Crystal	Space group	Case	Functional	Remark	Electron drift mobility at room temperature, perpendicular to the strain plane [cm2/V·s]
TiSi₃C₄	P-4m2	under biaxial strain of -1% in the (001) plane	PBEsol on HSE06 bands+SOC	doubtful	71.03